We ran r2SCAN on Hf2 Rh5 Sb1 (Pbam, No. 55) and found that its first-neighbor distance r(Rh–Sb) is 2.64 angstrom and its first-neighbor distance r(Hf–Rh) is 2.68 angstrom.

When Ag2 In1 Sr1 (P6_3/mmc, No. 194) is calculated with r2SCAN, the first-neighbor distance r(Ag–In) is 2.83 angstrom and the first-neighbor distance r(Sr–Ag) is 3.21 angstrom.

We ran r2SCAN on Sc2TiN3 (I4/mmm) and found that its first-neighbor distance r(Ti–N) is 2.12 angstrom and its first-neighbor distance r(Sc–N) is 2.17 angstrom.

When ordered Bi2Te0.5S2.5 (C2/m, No. 12) is calculated with r2SCAN+rVV10, the first-neighbor distance r(Bi–S) is 2.56 angstrom and the first-neighbor distance r(Bi–Te) is 3.13 angstrom.

When Au1 La6 Pd2 (Immm, No. 71) is calculated with r2SCAN, the NN Pd–Pd separation is 2.85 angstrom, the first-neighbor distance r(La–Pd) is 2.87 angstrom and the first-neighbor distance r(La–Au) is 3.19 angstrom.

We ran r2SCAN+rVV10 on C12H12N4O3 (P-1, No. 2) and found that its first-neighbor distance r(H–O) is 0.97 angstrom, its first-neighbor distance r(H–N) is 1.02 angstrom, its first-neighbor distance r(C–H) is 1.08 angstrom, its first-neighbor distance r(C–O) is 1.23 angstrom, its first-neighbor distance r(C–N) is 1.29 angstrom and its NN C–C separation is 1.39 angstrom.

We ran r2SCAN on CaYNi4Si4 (P4/mmm) and found that its first-neighbor distance r(Ni–Si) is 2.29 angstrom, its first-neighbor distance r(Y–Si) is 3.05 angstrom and its first-neighbor distance r(Ca–Si) is 3.07 angstrom.

We ran r2SCAN on SrCa14Y (Amm2) and found that its NN Ca–Ca separation is 3.86 angstrom, its first-neighbor distance r(Ca–Y) is 3.88 angstrom and its first-neighbor distance r(Sr–Ca) is 3.91 angstrom.